Computed values

- C21H15BiO6 [R3]: r2SCAN+rVV10 elastic constant (C11) 31.1 GPa, elastic constant (C12) 11.3 GPa, elastic constant (C13) 10.9 GPa, elastic constant (C33) 18.2 GPa, elastic constant (C44) 7.7 GPa, elastic constant (C14) -4.6 GPa
- PdIn [Pm-3m, No. 221]: PBEsol volume 17.1 Å³ per atom